Simulation summary

Calculations on 119Sn Mössbauer spectroscopy of intermetallic Ba₂Pd₃GaSn₄ in P4̄m2 with r²SCAN yield an average isomer shift relative to CaSnO₃ or SnO₂ of 1.98 mm/s.
With r²SCAN, we obtain for 119Sn Mössbauer spectroscopy of intermetallic Ba₂CuAu₃Sn₄ in P4̄m2 an average isomer shift relative to CaSnO₃ or SnO₂ of 2.07 mm/s.
With r²SCAN, we obtain for 119Sn Mössbauer spectroscopy of intermetallic LaPtAuSn₂ in P4/nmm an average isomer shift relative to CaSnO₃ or SnO₂ of 1.65 mm/s.
Calculations on the 119Sn Mössbauer spectrum of La2NiIr4Sn3 in P-4m2 with r²SCAN yield an average isomer shift relative to CaSnO₃ or SnO₂ of 1.53 mm/s.